Simulation summary

Compound; Symmetry; Functional; N(E_F) with SOC [per eV per atom]
Pd1 Th1; Pnma, no. 62; r2SCAN meta-GGA; 0.82
Ta2TeSe3; P-6m2; r²SCAN+rVV10; 0.60